{"formula": "HfZr3Au4Al4", "sg": "Imm2", "xc": "HSE", "remark": "doubtful: the cells may differ in a second way, such as a distortion that only some of them made, so their differences needn't come from the stated change", "density of states within about 0.4 eV of the Fermi level [states/eV per atom]": 0.237}
{"formula": "AgPt", "sg": "P4/nmm", "xc": "MACE-MPA-0 (machine-learned potential)", "volume [Å³ per atom]": 17}
{"formula": "NaSrTlCl6", "sg": "P312", "xc": "GGA-PBEsol", "lowest optical phonon at the zone centre (negative if imaginary) [cm⁻¹]": 12.02, "mean electronic relative permittivity": 3.124, "long-wavelength refractive index (mean over directions)": 1.767}
{"formula": "HfIn2N2", "sg": "Pm", "xc": "rVV10", "remark": "doubtful: the cell and its end members may not have kept one structure", "energy of mixing from In3N2 and Hf3N2 in the R-3m structure [meV/atom]": -87.90}